| Crystal | Space group | System | Theory | Remark | Fermi velocity averaged over the Fermi surface [10⁵ m/s] |
|---|---|---|---|---|---|
| AlRuW₂ | Cmmm | - | rSCAN | doubtful | 3.903 |
| nickel trialuminide | Pmmm | - | optB88-vdW | doubtful | 7.179 |
| Al₂SbAs | P4/mmm | -1.2% uniaxial strain along [110] | r2SCAN+SOC | doubtful | 6.089 |
| B2 iron monosilicide | - | +2% biaxial strain in the (111) plane | LAK | doubtful | 1.913 |
| Zn₂In | I4/mmm | - | optB86b-vdW | doubtful | 14.66 |
| SrPb2Bi | P4/mmm | +1.6% biaxial strain in the (110) plane, other dimensions held | sX-LDA | - | 6.469 |
| PdOsSc₂ | P4/mmm | on the lattice of Sc2OsNi | OFR2 | doubtful | 5.651 |
| L12 Pt₃V | - | -1% uniaxial strain along [111] | LAK | doubtful | 3.145 |
| Lu₂TeS | R3m | - | TM | - | 3.385 |
| AlAuNi₂ | P4/mmm | - | rSCAN | - | 2.789 |
| AuIn2 | P4/mmm | - | optB88-vdW | doubtful | 9.908 |
| Bi₂AsN | P4/mmm | - | optB88-vdW | doubtful | 4.359 |